{"formula": "TiO2(101) [P4_2/mnm] on top of Pd(111)", "xc": "r²SCAN+rVV10", "remark": "it rests on a soft mode; an idealized interface; this method failed its lab check", "inverse interfacial capacitance density including ionic relaxation [m²/F]": 0.4, "EOT increase with ions allowed to relax [Å]": 0.1}